First-principles data

Q: What does DFT-r2SCAN give for CaPt2Si2 (P4/nmm)?
A: The energy above the convex hull is 0.0 meV per atom, the cohesive energy E_c is 5.57 eV per atom, the DOS at E_F is 0.41 per eV per atom, the bare electronic specific heat coefficient γ is 4.80 mJ/(mol K²), the ρ is 9.30 g/cm3 and the DFT+SOC formation energy is -1.001 eV per atom.

Task: estimate the DFT-r2SCAN result for cubic CaPd3V4O12 (Im-3, cubic).
Answer: energy above the convex hull 145 meV per atom, cohesive energy E_c 5.41 eV per atom, DOS at E_F 0.36 per eV per atom, bare electronic specific heat coefficient γ 17.2 mJ/(mol K²) and ρ 6.22 g/cm3

Task: estimate the DFT-r2SCAN result for orthorhombic ZrPtAl2 (Pnma, orthorhombic).
Answer: energy above the convex hull 79 meV per atom, cohesive energy E_c 5.57 eV per atom, DOS at E_F 0.14 per eV per atom, bare electronic specific heat coefficient γ 1.36 mJ/(mol K²), ρ 8.37 g/cm3 and DFT+SOC formation energy -0.927 eV per atom

Task: estimate the DFT-r2SCAN result for orthorhombic Sr4RhZn3 (Pmm2, orthorhombic).
Answer: energy above the convex hull 25 meV per atom, cohesive energy E_c 2.39 eV per atom, DOS at E_F 0.60 per eV per atom, bare electronic specific heat coefficient γ 11.44 mJ/(mol K²) and ρ 4.53 g/cm3

Task: estimate the PET-MAD, harmonic, at constant volume, on a structure that the potential relaxed and DFT didn't result for monoclinic Ga2RuOS2 (Pc, monoclinic).
Answer: constant-volume heat capacity C_V at 298 K (MLIP, harmonic approximation) 129.0 J/(mol K)

Task: estimate the PBEsol+DMFT result for Ni2P (I4/mcm) (at 8 GPa).
Answer: electronic specific heat coefficient C_el/T 5.418 mJ/(mol K²)

Q: What does r²SCAN+rVV10 give for monoclinic PaOI (C2/m, monoclinic)?
A: The energy above the convex hull is 13 meV per atom, the cohesive energy E_c is 6.16 eV per atom, the DOS at E_F is 0.27 per eV per atom, the bare electronic specific heat coefficient γ is 1.92 mJ/(mol K²), the ρ is 8.47 g/cm3 and the DFT+SOC formation energy is -2.433 eV per atom.

Task: estimate the r²SCAN+rVV10 result for 1T-PtSe2 (P-3m1, trigonal).
Answer: isochoric heat capacity C_V at T = 50 K 19.8 J/(mol K), isochoric heat capacity C_V at T = 100 K 47.1 J/(mol K), isochoric heat capacity C_V at T = 200 K 65.7 J/(mol K), isochoric heat capacity C_V at T = 298 K 70.5 J/(mol K), isochoric heat capacity C_V at T = 600 K 73.8 J/(mol K) and isochoric heat capacity C_V at T = 1000 K 74.4 J/(mol K)

Q: What does PBEsol+DMFT give for the (010) surface of PtNi2 (Cmcm) (11.0 Å film)?
A: The electronic specific heat coefficient C_el/T is 43.86 mJ/(mol K²).

Task: estimate the DFT-r2SCAN result for monoclinic La3Pd3Ag (C2/m, monoclinic).
Answer: energy above the convex hull 46 meV per atom, cohesive energy E_c 4.56 eV per atom, DOS at E_F 0.64 per eV per atom, bare electronic specific heat coefficient γ 10.64 mJ/(mol K²) and ρ 8.08 g/cm3

Q: What does r²SCAN+rVV10 give for rhombohedral Zn3In2Te6 (R3, rhombohedral)?
A: The phonon entropy at 50 K is 89 J/(mol K), the phonon entropy at 100 K is 209 J/(mol K), the phonon entropy at 200 K is 374 J/(mol K), the phonon entropy at 298 K is 478 J/(mol K), the phonon entropy at 600 K is 668 J/(mol K) and the phonon entropy at 1000 K is 806 J/(mol K).

Task: estimate the DFT-r2SCAN result for tau-boride Ti3Co20B6.
Answer: gravimetric heat capacity (T = 300 K) 0.458 kJ/(kg K) and molar electronic heat capacity C_e 14 J/(mol K)